Zn₄SeS₃ (210) surface (P-43m, no. 215) by DFT-r2SCAN → surface energy 0.87 J/m²
Zn₄CdSe₅ (001) surface (I-4m2, no. 119), terminated by half a layer of Cd, with Se beneath by DFT-r2SCAN → surface energy 0.59 J/m²
Cu(NO3)2 (Pbca), (011) surface by r2SCAN+U+rVV10 → surface energy 0.29 J/m²
Pd₄Lu₃ (10-10) surface (R-3, no. 148) by r2SCAN+rVV10 → surface energy 1.59 J/m²
FeSbO₃ (102) surface (Pnma, no. 62) by r2SCAN+U (remark: perhaps lowered by a distortion) → surface energy 0.24 J/m²
Hf₅O₂ (20-1) surface (C2/c, no. 15) by DFT-r2SCAN → surface energy 1.98 J/m²
Mn3Ni2Zn (P4/mmm), (110) surface by DFT-r2SCAN → surface energy 1.79 J/m²
BaAlGe5O2N7 (P1), (010) surface by DFT-r2SCAN (remark: may be polar) → surface energy 1.70 J/m²
ZnCa₂Si₃ (001) surface (Fmmm, no. 69), terminated by half a layer of Ca, with 2 Si beneath by DFT-r2SCAN → surface energy 1.10 J/m²
In₂Ni₂Sr (001) surface (C2/m, no. 12), film thickness 9.6 Å by r2SCAN+rVV10 → surface energy 1.26 J/m²
Al₄Ga₃SbAs₆ (100) surface (Imm2, no. 44) by DFT-r2SCAN → surface energy 0.74 J/m²
6H-AlN (P63mc), (10-10) surface by DFT-r2SCAN → surface energy 3.21 J/m²